First-principles data

Q: What does r²SCAN give for Cu3SnTe4 in I-42m (partner: sapphire(0001), face: (1 1 2))?
A: The r2SCAN work of adhesion Wad to α-Al₂O₃(0001) is 0.18 J/m².